Calculated properties

Within r²SCAN, La8IrAl2 [C2/m] is found to have an interband ε2 at 0.5 eV of 75, an interband ε2 at 0.75 eV of 55, an interband ε2 at 1 eV of 44, an interband ε2 at 1.25 eV of 38, an interband ε2 at 1.5 eV of 33 and an interband ε2 at 2 eV of 25. Within r²SCAN, TmN (thulium mononitride) [#225] is found to have an electronic dielectric constant of 9.54, an ε_ion of 66.9, a n of 3.09, a double refraction of 0.000, a below-bandgap Fresnel reflectance of 0.261 and a clamped-ion polarisability of 4.83 Å³ per formula unit. Within r²SCAN, Co₃SrSi₂ [#191] is found to have a worst-axis resistivity scaling figure of merit ρ0 × λ of 33.4 ×10⁻¹⁶ Ω m². Within HSE06, barytocalcite barium calcium carbonate is found to have a calculated bandgap energy of 6.72 eV. Within HISS, Ru substituting for In (site 1 of 4) in In2AlP2As [P3m1] (1 in 16) (remark: doubtful) is found to have a net spin magnetisation per cell of 1 μB and a largest atomic spin magnetic moment of 0.803 μB. Ga₄NPAs₂ [#115] was studied in r²SCAN, where its V/N equals 18.8 Å³ per atom. Within r²SCAN, the (0001) Al₃NiZr₂ surface [#166] (top layer Zr, then Ni) is found to have a vacuum work function of 3.52 eV. Within r2SCAN+rVV10, a LaZn(100)/CdGeAs₂(100) junction is found to have a shortest interfacial contact distance of 2.41 angstrom and an interface dipole Δ of -0.986 eV.